Crystal, Space group, System, Theory, Remark, Result
InY3O6, R-3, yttrium-site magnesium, HSE06, further charges may be stable, (+1/−1) level relative to the valence band maximum 1.14 eV; (+1/−1) level's depth below the conduction band minimum 4.06 eV
Na2LiN3H6, P4_2/m, "nitrogen vacancy, Wyck. 8k, x/a = 0.2, y/b = 0.72, z/c = 0.34", r2SCAN with HSE06 band edges, further charges may be stable, (+1/0) level relative to the valence band maximum 3.96 eV; donor ionization energy (+1/0) 0.03 eV
ordered MgTe0.5Se0.5, P3m1, "magnesium-site gadolinium, Wyck. 1a, frac. coords. 0 0 0", r2SCAN+rVV10 with HSE06 band edges, further charges may be stable; 4f levels left out, (+1/0) level relative to the valence band maximum 2.44 eV; donor ionization energy (+1/0) 0.22 eV
Ga2InSb3, Cc, antisite antimony on the indium sublattice, r2SCAN+rVV10 with HSE06 band edges, further charges may be stable, (+2/+1) level relative to the valence band maximum 0.24 eV; (+2/+1) level's depth below the conduction band minimum 0.41 eV
HfRbF5, Cmce, rubidium self-interstitial, r2SCAN with HSE06 band edges, further charges may be stable, (+1/0) level relative to the valence band maximum 7.39 eV; donor ionization energy (+1/0) 1.72 eV
IGZO, P2/m, "nitrogen-vacancy pair (N(O)–V(Zn)), alloy with ordered site occupancy", r²SCAN, N_O–v_Zn(+2) can rearrange into a lower defect; the host may rearrange around N_O–v_Zn(+2); the host may rearrange around N_O–v_Zn(+1); N_O–v_Zn can rearrange into a lower defect, (+2/+1) level relative to the valence band maximum 0.85 eV
chalcopyrite magnesium silicon phosphide, I-42d, phosphorus-site oxygen, HSE06, -, (+1/0) level relative to the valence band maximum 1.13 eV; donor ionization energy (+1/0) 0.87 eV; acceptor ionization energy (0/−1) 1.64 eV; (0/−1) level's depth below the conduction band minimum 0.36 eV
Sc3GaO6, R-3, interstitial O, r2SCAN with HSE06 band edges, further charges may be stable, (+1/0) level relative to the valence band maximum 0.99 eV; donor ionization energy (+1/0) 5.27 eV; (0/−2) level relative to the valence band maximum 2.76 eV; (0/−2) level's depth below the conduction band minimum 3.50 eV